HfNb₂O₈Zr in Cm | DFT-PBEsol | volume: 13.1 A^3/atom
Ir₂O₆Pd in P321 | hybrid DFT (HSE06) | magnitude of the largest Ir magnetic moment within atomic spheres: 0.46 μ_B | magnitude of the largest O magnetic moment within atomic spheres: 0.15 μ_B
Co₂Cu₃Pd₂ in Imm2, +1% [100] uniaxial strain | DFT-PBEsol | volume: 12.2 A^3/atom
ScTi2Os3 in P4/mmm, spin-orbit: if heavy | the bands' velocities (r2SCAN, with PBEsol's spin-orbit correction) | unscreened free-carrier plasma energy (r2SCAN meta-GGA, any SOC correction included): 4.99 eV